Simulation summary

compound & space group & functional & result \\
\hline
monoclinic In3Ga2Sn2 & C2/m, #12 & r²SCAN & average QTAIM charge of In 0.14 e; average QTAIM charge of Ga -0.11 e; average QTAIM charge of Sn -0.10 e \\
tetragonal CoZnGe & P42/mmc, #131 & r²SCAN & average QTAIM charge of Co -0.25 e; average QTAIM charge of Zn 0.32 e; average QTAIM charge of Ge -0.07 e \\
AgAl6 & R-3m & r²SCAN & average QTAIM charge of Ag -0.61 e; average QTAIM charge of Al 0.10 e \\
tetragonal Ca8As5At & I-4, #82 & r²SCAN+rVV10 & average QTAIM charge of Ca 1.39 e; average QTAIM charge of As -2.05 e; average QTAIM charge of At -0.89 e \\
monoclinic Cs2KMn3F12 & C2/c, #15 & r²SCAN+U & average QTAIM charge of Cs 0.95 e; average QTAIM charge of K 0.91 e; average QTAIM charge of Mn 2.04 e; average QTAIM charge of F -0.74 e \\
trigonal Cs2CeF6 & P-3m1, #164 & r²SCAN & average QTAIM charge of Cs 0.93 e; average QTAIM charge of Ce 2.60 e; average QTAIM charge of F -0.74 e \\
triclinic C14H9Cu2N5S2 & P-1, #2 & r²SCAN+rVV10 & average QTAIM charge of Cu 0.71 e; average QTAIM charge of C 0.28 e; average QTAIM charge of N -1.35 e; average QTAIM charge of H 0.12 e; average QTAIM charge of S 0.12 e \\
monoclinic C13H8N2OTe & C2, #5 & r²SCAN+rVV10 & average QTAIM charge of C 0.14 e; average QTAIM charge of H 0.07 e; average QTAIM charge of O -1.18 e; average QTAIM charge of N -1.30 e; average QTAIM charge of Te 1.37 e \\
Y5Al2Sb2 & Cmce & r²SCAN+rVV10 & average QTAIM charge of Y 1.53 e; average QTAIM charge of Al -1.93 e; average QTAIM charge of Sb -1.90 e \\
trigonal BiInIrO6 & P-31c, #163 & r²SCAN & average QTAIM charge of Bi 2.11 e; average QTAIM charge of In 1.98 e; average QTAIM charge of Ir 2.25 e; average QTAIM charge of O -1.06 e \\
triclinic BaAg2ThI8 & P-1, #2 & r²SCAN+rVV10 & average QTAIM charge of Ag 0.35 e; average QTAIM charge of Ba 1.52 e; average QTAIM charge of Th 2.24 e; average QTAIM charge of I -0.56 e \\
RbGd2CuSe4 & Cmcm & r²SCAN+rVV10 & average QTAIM charge of Rb 0.80 e; average QTAIM charge of Gd 1.85 e; average QTAIM charge of Cu 0.34 e; average QTAIM charge of Se -1.21 e \\
monoclinic Sc6HfZr2 & C2/m, #12 & r²SCAN & average QTAIM charge of Hf -1.64 e; average QTAIM charge of Zr -1.07 e \\
orthorhombic Ca3Ir2Zn3 & Pnma, #62 & r²SCAN & average QTAIM charge of Ca 1.36 e; average QTAIM charge of Ir -1.73 e; average QTAIM charge of Zn -0.21 e \\
hexagonal WB4 & P63/mmc, #194 & r²SCAN & average QTAIM charge of W 1.01 e; average QTAIM charge of B -0.25 e \\
trigonal MnCoAs2 & P-3m1, #164 & r²SCAN & average QTAIM charge of Mn 0.91 e; average QTAIM charge of Co 0.14 e; average QTAIM charge of As -0.52 e \\